DFT results

1. Hf2ZrSiO8 (Pm): PET-OMat-S (machine-learned potential) unit cell volume (Z = 1) 139.5 Å³
2. CoFePd3Ni3 (P4mm): DFT (r2SCAN) unit cell volume (Z = 1) 100.6 Å³